First-principles data

formula  symmetry  functional  result
Al5NAs2Bi2  R3m  N12  volume of the unit cell (hexagonal axes, 30 atoms) 683.6 Å³
Nb3WS3Se4Te  Cm  rev-vdW-DF2  unit-cell volume (Z = 2) 513.0 Å³
CuAl4Si  R-3m, rhombohedral  DFT (PBEsol)  unit-cell volume (hexagonal axes, 18 atoms) 301.1 Å³; volume per atom 16.73 Å³
Ta2Co  I4/mcm, tetragonal  EAM (force field)  unit-cell volume (Z = 4) 188.8 Å³